DFT results

K3Mo6Te6F in P-6m2; r2SCAN+rVV10; volume of the conventional unit cell 473.4 Å³; number of atoms in the cell 16
Pt2Si in I4/mmm; rev-vdW-DF2; volume of the conventional unit cell (6 atoms) 94.20 Å³
La3Au2 in R-3c; HISS; volume of the conventional unit cell (hexagonal axes, Z = 6) 920.0 Å³; volume per atom 30.67 Å³
La2Ir2ZnPd in C2/m; vdW-DF; volume of the conventional unit cell (Z = 2) 245.6 Å³; volume per atom 20.46 Å³
TaWMoP3 in P3m1; optB86b-vdW; volume of the conventional unit cell (6 atoms) 89.36 Å³
Mn2AlPb in I4mm; HSE06; volume of the conventional unit cell (Z = 2) 125.7 Å³; volume per atom 15.71 Å³
AgPtCu10 in I4/mmm; EAM (force field); volume of the conventional unit cell 301.0 Å³; number of formula units Z 2
rock salt neodymium monobismuthide; r2SCAN+rVV10; volume of the conventional unit cell (8 atoms) 271.7 Å³
Er4Fe2NiCuC4 in P42/mmc; r2SCAN; volume of the conventional unit cell (Z = 2) 361.0 Å³; volume per atom 15.04 Å³
SmRh2InBi in I4mm; PET-OMat-S (machine-learned potential); volume of the conventional unit cell (Z = 2) 230.1 Å³; volume per atom 23.01 Å³
germanium(IV) selenide (GeSe2) in P-3m1; optB88-vdW; volume of the conventional unit cell (Z = 1) 70.50 Å³
AlWO4 in C2/m; r2SCAN+rVV10; volume of the conventional unit cell 236.2 Å³; number of formula units Z 4; volume per atom 9.840 Å³
TiGaAl2As4 in P-4m2; PBE; volume of the conventional unit cell (Z = 1) 191.9 Å³; volume per atom 23.98 Å³
K3Cu3W2S7 in P21; r2SCAN; volume of the conventional unit cell 790.8 Å³; number of formula units Z 2
MgTi11Si8 in P4/m; PET-OMat-S (machine-learned potential); volume of the conventional unit cell 308.9 Å³; number of formula units Z 1
SnWSe4 in P-3m1; rev-vdW-DF2; volume of the conventional unit cell (Z = 1) 140.1 Å³
RbSn2AsBr2 in P-6m2; rev-vdW-DF2; volume of the conventional unit cell (6 atoms) 199.9 Å³
InGa4AsN3Sb in Cm; PET-OMAD-S (machine-learned potential); volume of the conventional unit cell 333.8 Å³; number of atoms in the cell 20
AgScSe2 in P3m1; r2SCAN; volume of the conventional unit cell (4 atoms) 95.36 Å³
Rb2U2VSe6 in C2/m; r2SCAN+rVV10; volume of the conventional unit cell 682.7 Å³; number of atoms in the cell 22; volume per atom 31.03 Å³
LuPt in Pm-3m; r2SCAN; volume of the conventional unit cell (2 atoms) 39.46 Å³
Hf6NiGa2 in P-62m; HSE12s; volume of the conventional unit cell (Z = 1) 175.4 Å³; volume per atom 19.49 Å³
Ti2CuC in P63/mmc; SevenNet-l3i5 (machine-learned potential); volume of the conventional unit cell (Z = 2) 104.2 Å³
C4N4S3 in P21/m; r2SCAN+rVV10; volume of the conventional unit cell (Z = 2) 317.0 Å³; volume per atom 14.41 Å³
V12SnAs3 in Fm-3; r2SCAN; volume of the conventional unit cell (64 atoms) 867.8 Å³
AlB2-type thorium disilicide; MACE-MPA-0 (a learned potential that was trained on PBE), at its own relaxed structure and not DFT's; volume of the conventional unit cell (3 atoms) 61.23 Å³
Mo2Te3Se in P3m1; r2SCAN+rVV10; volume of the conventional unit cell 145.9 Å³; number of formula units Z 1; volume per atom 24.31 Å³
MnIn2Cl4 in Pbam; r2SCAN+U+rVV10; volume of the conventional unit cell 367.9 Å³; number of atoms in the cell 14
Sc2In2BN5 in R3m; r2SCAN; volume of the conventional unit cell (hexagonal axes, Z = 3) 321.9 Å³
LaAuBi in P63/mmc; r2SCAN+rVV10; volume of the conventional unit cell (12 atoms) 337.1 Å³
ordered In0.75Ga0.25S in P3m1; MACE-MPA-0+D3(BJ) (machine-learned potential); volume of the conventional unit cell 206.8 Å³; number of atoms in the cell 8
Hf2NbSe6 in C2/m; r2SCAN+D3(BJ); volume of the conventional unit cell (Z = 2) 440.0 Å³